{"compound": "tetragonal Sr3AlO4F", "space_group": "I4/mcm", "method": "r2SCAN+rVV10", "magnetic moment [μB/formula unit]": 0.00}
{"compound": "tetragonal K2InGaSn4 intermetallic", "space_group": "I-42d", "method": "r²SCAN", "magnetic moment [μB/formula unit]": 0.00}
{"compound": "triclinic strontium iron nitride (Sr2FeN2)", "space_group": "P-1", "method": "r²SCAN", "remark": "the magnetic order is undecided", "magnetic moment [μB/formula unit]": 0.4}
{"compound": "tetragonal gadolinium osmium silicide (GdOs2Si2)", "space_group": "I4/mmm", "method": "LDA", "magnetic moment [μB/formula unit]": 0.00}
{"compound": "SrHgSiSe4", "space_group": "Ama2", "method": "r2SCAN+rVV10", "magnetic moment [μB/formula unit]": 0.00}
{"compound": "orthorhombic potassium chromium fluoride (KCr2F6)", "space_group": "P212121", "method": "r2SCAN+U", "magnetic moment [μB/formula unit]": 0.00}
{"compound": "SrLaNi3O7", "space_group": "Cm", "method": "r²SCAN", "magnetic moment [μB/formula unit]": 0.00}
{"compound": "tetragonal SrCO3", "space_group": "P41212", "method": "r²SCAN", "magnetic moment [μB/formula unit]": 0.00}
{"compound": "rhombohedral CaSb2RuO6", "space_group": "R3", "method": "GGA-PBEsol", "remark": "another spin order may be lower", "magnetic moment [μB/formula unit]": 2.0}
{"compound": "orthorhombic VFe4 intermetallic", "space_group": "Fmmm", "method": "r²SCAN", "magnetic moment [μB/formula unit]": 0.00}
{"compound": "orthorhombic calcium tantalum oxide (CaTa2O4)", "space_group": "Pnnm", "method": "r²SCAN", "magnetic moment [μB/formula unit]": 0.00}
{"compound": "rhombohedral lanthanum cobalt copper oxide (La2CoCuO6)", "space_group": "R-3", "method": "r2SCAN+rVV10", "remark": "doubtful", "magnetic moment [μB/formula unit]": 2.00}
{"compound": "orthorhombic TiRu2GeO8", "space_group": "Immm", "method": "LDA", "remark": "another spin order may be lower", "magnetic moment [μB/formula unit]": 1.44}
{"compound": "monoclinic K2Ni2O3F2", "space_group": "C2/m", "method": "PBE+U", "magnetic moment [μB/formula unit]": 0.00}
{"compound": "tetragonal TiCoGa5 intermetallic", "space_group": "P4/mmm", "method": "BEEF-vdW", "magnetic moment [μB/formula unit]": 0.00}
{"compound": "tetragonal magnesium cobalt germanide (MgCoGe)", "space_group": "P4/nmm", "method": "GGA-PBEsol", "magnetic moment [μB/formula unit]": 0.00}